Calculated properties

At the r2SCAN+rVV10 level, Bi2EuMn (I4/mmm) shows an abs(m_spin) on Eu (SOC) of 6.87 μB and an abs(m_spin) on Mn (SOC) of 4.23 μB.
At the MACE-MPA-0 (machine-learned potential) level, Ir2TaW3 (Cmmm) (in the TaW3Cu2 lattice) shows a GH of 107.0 GPa, a Young's modulus (Voigt–Reuss–Hill average) of 297.8 GPa, a Poisson's ratio (Voigt–Reuss–Hill average) of 0.392, a vL (polycrystal) of 5.420 km/s, a transverse wave speed cT in a polycrystalline solid of 2.288 km/s and a θD^el of 311.5 K.
At the r2SCAN+rVV10 level, AsCdSbSn (Cc) shows a Sb quadrupolar coupling constant CQ (absolute value) of 327 MHz, a highest nuclear quadrupole resonance frequency of antimony of 91.6 MHz, an electric field gradient (EFG) Vzz at arsenic nuclei of -14.5 ×10²¹ V/m², an EFG asymmetry (As) of 0.78, an As quadrupolar coupling constant CQ (absolute value) of 109 MHz and a highest nuclear quadrupole resonance frequency of arsenic of 59.6 MHz.
At the DFT-HSE06 level, C10H6O2N2F6 (P-1) shows a calculated min. direct gap of 4.18 eV and a calculated E_gap with SO coupling of 4.03 eV.
At the r2SCAN+U level, AlO6Sr2W (I4/mmm) (remark: without LO-TO splitting) shows a top zone-centre optical mode of 876 cm⁻¹.
At the mBEEF level, the (110) surface of AgAuSn (F-43m) (9.0 Å thick film) shows a calculated band-gap energy of 0.00 eV.
According to DFT-r2SCAN, ScPt2Zn3 (P6/mmm) (+1% biaxial strain in the (0001) plane) has a relative change in the (0001) interplanar spacing of -0.724 %.
According to r2SCAN+U, BaFeCr2O8 (P-1) has an elastic stiffness C11 of 44.9 GPa, an elastic stiffness C12 of -9.4 GPa, an elastic stiffness C13 of 20.5 GPa, an elastic stiffness C22 of 44.5 GPa, an elastic stiffness C23 of 21.7 GPa and an elastic stiffness C33 of 71.0 GPa.